First-principles data

Q: What does r2SCAN, from the optical spectrum give for SrPtAl (Pnma)?
A: The Drude plasma frequency is 3.77 eV.

Task: estimate the r2SCAN+rVV10, from the optical spectrum result for NaY4Se5 (R-3m).
Answer: Drude plasma frequency 3.95 eV

Q: What does r2SCAN, from the optical spectrum give for CaLuC4 (C2/m)?
A: The Drude plasma frequency is 4.41 eV.

Q: What does r2SCAN, from the optical spectrum give for NbMoSeS2 (P-1)?
A: The Drude plasma frequency is 1.61 eV.

Task: estimate the r2SCAN, from the optical spectrum result for Li15Cu8Si8 (R-3m).
Answer: Drude plasma frequency 5.59 eV

Q: What does r2SCAN, from the optical spectrum give for Cs2Ag2Cl (P4/mmm)?
A: The Drude plasma frequency is 3.95 eV.

Q: What does r2SCAN, from the optical spectrum give for MgInSn4 (Pmmm)?
A: The Drude plasma frequency is 8.18 eV.

Q: What does PBEsol, from the optical spectrum give for Au4Sn5 (R3m) (wavelength: 633, thickness: 10)?
A: The Drude plasma frequency is 6.63 eV.

Task: estimate the r2SCAN+rVV10, from the optical spectrum result for Sc2AsCl2 (P-3m1).
Answer: Drude plasma frequency 3.28 eV

Task: estimate the r2SCAN, from the optical spectrum result for PtZnSb (F-43m).
Answer: Drude plasma frequency 6.65 eV

Q: What does r2SCAN, from the optical spectrum give for Ta5AlC4 (R-3m)?
A: The Drude plasma frequency is 3.25 eV.

Q: What does PBEsol, from the optical spectrum give for LaZn2Al2 (I4/mmm) (wavelength: 633, thickness: 10)?
A: The Drude plasma frequency is 4.58 eV.

Task: estimate the PBEsol, from the optical spectrum result for BaMg2Hg2 (I4/mmm) (wavelength: 555, thickness: 10).
Answer: Drude plasma frequency 5.33 eV

Q: What does r2SCAN, from the optical spectrum give for CuSb2 (Pa-3)?
A: The Drude plasma frequency is 5.24 eV.

Task: estimate the r2SCAN+rVV10, from the optical spectrum result for Na4SnSb3 (Amm2).
Answer: Drude plasma frequency 2.94 eV

Task: estimate the r2SCAN, from the optical spectrum result for Mg2HgIn (I4/mmm).
Answer: Drude plasma frequency 9.63 eV

Task: estimate the r2SCAN, from the optical spectrum result for SrPb2Sn (P4/mmm).
Answer: Drude plasma frequency 4.28 eV

Q: What does r2SCAN+rVV10, from the optical spectrum give for LuTe (P-6m2)?
A: The Drude plasma frequency is 2.96 eV.

Task: estimate the r2SCAN, from the optical spectrum result for ThZn2 (P6/mmm).
Answer: Drude plasma frequency 4.70 eV

Task: estimate the r2SCAN+rVV10, from the optical spectrum result for Sr2C7P (P-1) (wavelength: 633, thickness: 10).
Answer: Drude plasma frequency 3.30 eV

Task: estimate the r2SCAN, from the optical spectrum result for Ba3CaPt (R3m).
Answer: Drude plasma frequency 1.61 eV

Task: estimate the PBE, from the optical spectrum result for MgPd2Sn (Fm-3m) (wavelength: 633, thickness: 10).
Answer: Drude plasma frequency 7.14 eV

Q: What does r2SCAN+rVV10, from the optical spectrum give for Y3H2 (P63/mmc)?
A: The Drude plasma frequency is 2.79 eV.

Task: estimate the PBEsol, from the optical spectrum result for Mg3AuAl2 (Pmma) (wavelength: 250, thickness: 10).
Answer: Drude plasma frequency 6.30 eV

Q: What does PBEsol, from the optical spectrum give for MgRh6Ir (Fm-3m) (wavelength: 633, thickness: 10)?
A: The Drude plasma frequency is 7.15 eV.

Q: What does r2SCAN, from the optical spectrum give for Nb8C7 (P4332)?
A: The Drude plasma frequency is 3.74 eV.

Q: What does r2SCAN, from the optical spectrum give for Li2H (P-3m1)?
A: The Drude plasma frequency is 4.80 eV.

Task: estimate the r2SCAN, from the optical spectrum result for NbSiP (P4/nmm).
Answer: Drude plasma frequency 2.68 eV

Task: estimate the r2SCAN, from the optical spectrum result for Bi2SnTe2 (R-3m).
Answer: Drude plasma frequency 3.95 eV

Task: estimate the PBE, from the optical spectrum result for Na2SbBr4 (I4/mmm) (wavelength: 633, thickness: 10).
Answer: Drude plasma frequency 3.73 eV

Task: estimate the r2SCAN, from the optical spectrum result for Sr4Au3 (I-43d).
Answer: Drude plasma frequency 3.01 eV

Q: What does r2SCAN+rVV10, from the optical spectrum give for CoPtCu2Au7O2 (P3m1) (wavelength: 633, thickness: 10)?
A: The Drude plasma frequency is 5.89 eV.